Computed values

## elpasolite YLiCs₂Br₆
WC results
unit cell volume: 1317 Å³
number of formula units Z: 4
volume per atom: 32.92 Å³

## hexagonal NpPdTe in P6₃/mmc
GGA-PBE results
unit cell volume: 141.1 Å³
number of atoms in the cell: 6

## orthorhombic HfLiRbS₃ in Cmcm
r2SCAN meta-GGA results
unit cell volume (Z = 4): 548.4 Å³

## cubic AlNiCuTi in F4̄3m
EAM (force field) results
unit cell volume (Z = 4): 226.6 Å³

## rhombohedral Sn₂GeSe₆ in R3̄
optPBE-vdW results
unit cell volume (hexagonal axes, Z = 3): 718.5 Å³
volume per atom: 26.61 Å³

## B2 AuLu in Pm3̄m
GGA-PBEsol results
unit cell volume: 42.12 Å³
number of formula units Z: 1

## Cr4Co8Sn3Si in R-3m
r2SCAN meta-GGA results
unit cell volume (hexagonal axes): 603.6 Å³
number of formula units Z: 3
volume per atom: 12.57 Å³

## LaYLuScO6 in R3
GGA-PBEsol results
unit cell volume (hexagonal axes, Z = 3): 467.6 Å³
volume per atom: 15.59 Å³

## rhombohedral InCdPS in R3m
HSE06+D3 results
unit cell volume (hexagonal axes, 12 atoms): 295.8 Å³

## orthorhombic YGe₃ in Cmcm
HSE03 results
unit cell volume: 329.5 Å³
number of atoms in the cell: 16

## orthorhombic Ta₄LaB₄ in Immm
GGA-PBE results
unit cell volume (18 atoms): 247.7 Å³
volume per atom: 13.76 Å³

## hexagonal TiS in P6̄2m
GGA-PBEsol results
unit cell volume (Z = 3): 97.65 Å³

## rock-salt CaSe
vdW-DF3-opt2 results
unit cell volume: 204.1 Å³
number of atoms in the cell: 8
volume per atom: 25.51 Å³

## rhombohedral SnCd₃Te₄ in R3̄m
MACE-MPA-0 (machine-learned potential) results
unit cell volume (hexagonal axes, Z = 3): 715.2 Å³
volume per atom: 29.80 Å³

## β-Ag₂Se
r²SCAN+D4 results
unit cell volume (Z = 4): 236.9 Å³

## orthorhombic Ta₂AlLuO₈ in Cmmm
GGA-PBEsol results
unit cell volume: 276.3 Å³
number of atoms in the cell: 24

## PdAu2In6 in Immm
PET-MAD-S 1.6 (machine-learned potential) results
unit cell volume: 416.0 Å³
number of formula units Z: 2

## C4H6N2S2Pb in Pmmn
SevenNet-0+D3(BJ) (machine-learned potential) results
unit cell volume: 418.1 Å³
number of formula units Z: 2
volume per atom: 13.94 Å³

## cubic AuSn in Pm3̄m
OFR2 results
unit cell volume (2 atoms): 42.52 Å³

## cubic Cu₂ScMg in Fm3̄m
r2SCAN meta-GGA results
unit cell volume: 255.7 Å³
number of atoms in the cell: 16

## TaNbSn in I4mm
r2SCAN meta-GGA results
unit cell volume (Z = 2): 114.3 Å³
volume per atom: 19.05 Å³

## CdBi2 in P6/mmm
revTPSS results
unit cell volume (Z = 1): 86.99 Å³

## monoclinic Ni₇Mo₂ in C2/m
GGA-PBEsol results
remark: doubtful: it relaxed to a cell whose proportions differ from the given one's by over 8%
unit cell volume (Z = 2): 204.2 Å³

## hexagonal GaHf₄GeC₂ in P6̄m2
GGA-PBEsol results
unit cell volume: 125.7 Å³
number of formula units Z: 1

## Al2PN in P-4m2
DFT-LDA results
unit cell volume (4 atoms): 57.60 Å³
volume per atom: 14.40 Å³

## orthorhombic Ru₅Cr in Cmmm
r2SCAN meta-GGA results
unit cell volume: 159.1 Å³
number of formula units Z: 2

## orthorhombic TaHfSi in Ima2
MACE-MPA-0 (machine-learned potential) results
unit cell volume: 208.4 Å³
number of formula units Z: 4
volume per atom: 17.36 Å³

## LaMgAg2In2 in P-3m1
HISS results
unit cell volume: 144.6 Å³
number of formula units Z: 1

## BaInSn4 in Immm
MACE-MPA-0 (machine-learned potential) results
unit cell volume: 374.9 Å³
number of formula units Z: 2

## tetragonal AlIr₃ in I4/mcm
GGA-PBEsol results
unit cell volume: 222.9 Å³
number of formula units Z: 4
volume per atom: 13.93 Å³

## rhombohedral CdPbSeTe in R3m
GGA-PBE results
unit cell volume (hexagonal axes, Z = 3): 351.0 Å³

## trigonal Pb₃Sn₃C₄Ge₂ in P3m1
rev-vdW-DF2 results
unit cell volume: 261.5 Å³
number of atoms in the cell: 12
volume per atom: 21.79 Å³